Simulation summary

CoNi2Si6 [C2/m, #12] by r2SCAN => conventional cell volume 228.7 Å³, number of atoms in the cell 18
InTe [Fm-3m] by PBEsol => unit cell volume (8 atoms) 233.7 Å³
HfTi2B4 [Immm] by PBEsol => unit-cell volume (Z = 2) 142.0 Å³
GaAl3Sb4 [Pmm2] by PET-MAD-S 1.6 (machine-learned potential) => volume of the conventional unit cell (8 atoms) 223.8 Å³
Ti2NbIr [Fm-3m] by r2SCAN => unit-cell volume (16 atoms) 249.8 Å³
wurtz-stannite Li2CdSiS4 by r²SCAN+rVV10 => cell volume V (16 atoms) 325.4 Å³
In6CN2 [C2/m, #12] by HSE06 => unit cell volume (Z = 2) 309.7 Å³, volume per atom 17.20 Å³
PtNi3Si8 [Cmmm, #65] by PET-OMat-S (machine-learned potential) => unit-cell volume (24 atoms) 338.9 Å³
ZrTaS2Te2 [P3m1, #156] by r²SCAN+D3(BJ) => unit cell volume 148.4 Å³, number of formula units Z 1, volume per atom 24.73 Å³
K4AuCuP2 [C2/m] by AM05+U => cell volume (Z = 2) 428.7 Å³
TaVC2 [R-3m] by PBEsol => unit-cell volume (hexagonal axes) 118.7 Å³, number of formula units Z 3
CsYW2O8 [P-3m1, #164] by PBE0 => cell volume V (12 atoms) 264.4 Å³, volume per atom 22.03 Å³
Rb6CuSi2O8 [P-1, #2] by r²SCAN+U => cell volume 323.2 Å³, number of formula units Z 1, volume per atom 19.01 Å³
BaMgO2 [P3121, #152] by HSE06 => unit cell volume (12 atoms) 202.8 Å³, volume per atom 16.90 Å³
InGaP2 [C2/m, #12] by r2SCAN => unit-cell volume 149.8 Å³, number of formula units Z 2, volume per atom 18.72 Å³
Ba2TiSnO6 [Fm-3m, #225] by r2SCAN => volume of the conventional unit cell 536.1 Å³, number of formula units Z 4